Computed values

crystal & symmetry & case & theory & remark & result \\
\hline
ordered Ga$_{0.875}$Al$_{0.125}$Sb & F$\bar{4}$3m, no. 216 & self-localized electron & r²SCAN+rVV10 & no self-trapped carrier was found & self-trapping energy E$_{ST}$ 0.00 eV \\
K2 Te5 & C2/m, no. 12 & - & LDA & doubtful: it includes the strain energy of another functional's geometry & ΔE$_f$ -0.49 eV per atom \\
amorphous Al–N–O (42.9 at.% Al, 14.3 at.% N and 42.9 at.% O) & - & P-for-Al substitution & HSE06 & this method failed its lab check in oxides; a learned potential made the glass & standard deviation over sites of the +2/+1 transition level above the valence band edge 0.83 eV; standard deviation over sites of the +1/0 transition level above the valence band edge 0.37 eV; standard deviation over sites of the +2/0 transition level above the valence band edge 0.56 eV \\
sainfeldite (Ca$_5$(HAsO$_4$)$_2$(AsO$_4$)$_2$·4H$_2$O) & - & - & r²SCAN shifted to the HSE06 gap & - & photon energy at which the direct absorption coefficient reaches 1 μm⁻¹ 6.60 eV; calculated blueshift of the absorption onset from the bandgap 0.57 eV; photon energy at which the direct absorption coefficient reaches 10 μm⁻¹ 7.23 eV; α$_{direct}$ at λ = 589 nm 0.00 per μm; ideal PCE at 0.5 μm absorber thickness (direct transitions only) 0.0 % \\